First-principles data

Within r²SCANh, LiNO₃ (R3̄c, #167) is found to have a unit cell volume (hexagonal axes) of 281.1 Å³ and a number of formula units Z of 6.
Within GGA-PBE, Co2Pt2Zn (Immm) is found to have a unit cell volume (Z = 2) of 135.2 Å³ and a volume per atom of 13.52 Å³.
Ag<sub>4</sub>Zn<sub>5</sub>Ga (P4/mmm, No. 123) was studied in r²SCAN, where its unit cell volume (10 atoms) equals 156.7 Å³.
Ba<sub>2</sub>MnSe<sub>4</sub> (Fmmm, No. 69) was studied in r²SCAN (remark: not the ground state), where its unit cell volume equals 798.0 Å³ and its number of formula units Z equals 4.
Y<sub>2</sub>Mg<sub>2</sub>O<sub>5</sub> (P-3m1, No. 164) was studied in r²SCAN, where its unit cell volume (9 atoms) equals 113.5 Å³ and its volume per atom equals 12.61 Å³.
Within r²SCAN+rVV10, Ac2OsN3 (Immm) is found to have a unit cell volume of 202.3 Å³ and a number of atoms in the cell of 12.
SiSn (P4<sub>1</sub>22, No. 91) was studied in GFN1-xTB (tight binding), where its unit cell volume (8 atoms) equals 214.3 Å³.
CoNiGa<sub>3</sub> (P2/m, No. 10) was studied in r²SCAN, where its unit cell volume equals 137.1 Å³ and its number of formula units Z equals 2.
Zr<sub>3</sub>S<sub>2</sub>Se<sub>4</sub> (P-3m1, No. 164) was studied in r²SCAN+D3(BJ), where its unit cell volume (9 atoms) equals 221.1 Å³.
Lu2Mn2O7 (Fd-3m) was studied in r²SCAN+U, where its unit cell volume (88 atoms) equals 944.2 Å³.
Within HSE, TaMoCo<sub>3</sub>Cu (R3m, No. 160) is found to have a unit cell volume (hexagonal axes, Z = 3) of 237.7 Å³ and a volume per atom of 13.21 Å³.
Si<sub>2</sub>CN<sub>4</sub> (Aea2, No. 41) was studied in non-SCC DFTB (tight binding), where its unit cell volume (Z = 4) equals 331.1 Å³.
TaWC2 (C2/m) was studied in MACE-MPA-0 (machine-learned potential), where its unit cell volume equals 174.3 Å³, its number of formula units Z equals 4 and its volume per atom equals 10.90 Å³.
Mn<sub>6</sub>Co<sub>6</sub>BP<sub>5</sub> (P2<sub>1</sub>/m, No. 11) was studied in r²SCAN, where its unit cell volume equals 397.1 Å³ and its number of atoms in the cell equals 36.
Nb<sub>2</sub>P (Pnma, No. 62) was studied in PET-OMat-S (machine-learned potential), where its unit cell volume equals 192.6 Å³ and its number of atoms in the cell equals 12.
L10 PdAu was studied in r²SCAN+rVV10, where its unit cell volume equals 32.04 Å³, its number of formula units Z equals 1 and its volume per atom equals 16.02 Å³.